{"compound": "La2Mg2Ru", "space_group": "I4/mmm", "system": "Ru-99 Mossbauer data", "method": "r²SCAN", "δ_IS (Ru, rel. to Ru metal) [mm/s]": 0.03, "Ru quadrupole coupling constant [mm/s]": 0.30, "principal EFG component V_zz at the Ru site [×10²¹ V/m²]": 3.91, "electric field gradient asymmetry η at the ruthenium nucleus": 0.00}
{"compound": "Sc4Pd2CuIn", "space_group": "R-3m", "method": "r²SCAN", "modulus of the copper nuclear quadrupole coupling e²Qq/h [MHz]": 6.56, "Cu NQR frequency ν_NQR (highest line) [MHz]": 3.28, "principal EFG component V_zz at the In site [×10²¹ V/m²]": -2.19, "electric field gradient asymmetry η at the indium nucleus": 0.00, "modulus of the indium nuclear quadrupole coupling e²Qq/h [MHz]": 40.8, "In NQR frequency ν_NQR (highest line) [MHz]": 6.80}
{"compound": "R-3m SrCN2(01-12) on P4mm BaTiO3(110)", "method": "r2SCAN+rVV10 with HSE06 band edges", "E_v(film) - E_v(substrate) [eV]": 0.641, "E_c(film) - E_c(substrate) [eV]": 1.76}
{"compound": "Ba4Cu", "space_group": "I4/m", "method": "r²SCAN", "g(E_F) [per eV per atom]": 0.90}